First-principles data

Task: estimate the MS-B86bl result for trigonal HfVS4 [No. 164] (remark: another spin order may be lower).
Answer: total spin moment per formula unit 1.01 μB

Q: What does r2SCANh give for beta-gallium(III) selenide?
A: The total spin moment per formula unit is 0.00 μB.

Q: What does HSE06 give for tetragonal La2CrRu3P4 [No. 115] (remark: another spin order may be lower)?
A: The total spin moment per formula unit is 3.45 μB.

Q: What does r2SCAN give for hexagonal VNi2Bi [No. 194]?
A: The total spin moment per formula unit is 0.00 μB.

Task: estimate the r2SCAN result for hexagonal GdTa7O19 [No. 188].
Answer: total spin moment per formula unit 7.00 μB

Task: estimate the PBE result for cubic ErGa3 [No. 221] (remark: 4f moments left out).
Answer: total spin moment per formula unit 0.00 μB

Task: estimate the PBEsol+SOC result for tetragonal GdCu2O4 [No. 88] (remark: other calculations of this phase find no net moment).
Answer: total spin moment per formula unit 7.79 μB

Q: What does r2SCAN give for orthorhombic Ba3Fe2B4C4AsP [No. 41]?
A: The total spin moment per formula unit is 0.00 μB.